First-principles data

Formula & Space group & Functional & Cell volume [Å³] & Number of formula units Z \\
\hline
As1 Ga1 In1 Sb1 & P3m1 & r2SCAN & 344.8 & 3 \\